MgBr2·6H2O [C2/m] by r2SCAN+rVV10 → energy separation ΔE to the next valence band 0.21 eV
KNbS2 (potassium niobium sulfide) [P63/mmc] by r2SCAN → energy separation ΔE to the next valence band 0.52 eV
KNa2At3 [I4/mmm] by r2SCAN+rVV10 → energy separation ΔE to the next valence band 0.00 eV
Tb2GeB2O8 [Pbcn] by r2SCAN → energy separation ΔE to the next valence band 0.00 eV
Hg2SiO4 [Fddd] by r2SCAN+rVV10 → energy separation ΔE to the next valence band 0.30 eV
NaP2 (sodium phosphide) [C2/m] by r2SCAN → energy separation ΔE to the next valence band 1.45 eV
K2CeCdS4 (potassium cerium cadmium sulfide) [P2/m] by r2SCAN+rVV10 → energy separation ΔE to the next valence band 0.18 eV
marcasite-type iron diphosphide by r2SCAN → energy separation ΔE to the next valence band 0.00 eV
C14H10N2O2 [P-1] by r2SCAN+rVV10 → energy separation ΔE to the next valence band 0.32 eV
Rb2PbO3 (rubidium lead oxide) [Pnma] by r2SCAN → energy separation ΔE to the next valence band 0.00 eV
CsLiYBr5 (cesium lithium yttrium bromide) [C2/c] by r2SCAN+rVV10 → energy separation ΔE to the next valence band 0.00 eV
InTaO3 (indium tantalum oxide) [C2/m] by r2SCAN → energy separation ΔE to the next valence band 0.20 eV
Pb4GeTeS4 [R3m] by r2SCAN+rVV10 → energy separation ΔE to the next valence band 0.53 eV
Tl2HgSnBr4 (thallium mercury tin bromide) [C2/m] by r2SCAN+rVV10 → energy separation ΔE to the next valence band 0.61 eV
Pb2HfTiO6 (lead hafnium titanium oxide) [I4mm] by r2SCAN → energy separation ΔE to the next valence band 0.45 eV
Ra2CdWO6 (radium cadmium tungsten oxide) [Fm-3m] by r2SCAN → energy separation ΔE to the next valence band 0.00 eV
VSbO5 [C2/c] by r2SCAN → energy separation ΔE to the next valence band 0.31 eV
K4Mg3F10 [I4/mmm] by r2SCAN → energy separation ΔE to the next valence band 0.00 eV
BaAcBS4 [P21/m] by r2SCAN → energy separation ΔE to the next valence band 0.09 eV
Rb2TlNpO6 (rubidium thallium neptunium oxide) [I4/mmm] by r2SCAN → energy separation ΔE to the next valence band 0.00 eV
Ge2TeS2 [Cc] by r2SCAN+rVV10 → energy separation ΔE to the next valence band 0.16 eV
Ac2SeS2 [P-3m1] by r2SCAN+rVV10 → energy separation ΔE to the next valence band 0.41 eV
Sm2SiO4Te [Pbcm] by r2SCAN → energy separation ΔE to the next valence band 0.00 eV
LuGeTe3 [P-31m] by r2SCAN+rVV10 → energy separation ΔE to the next valence band 0.00 eV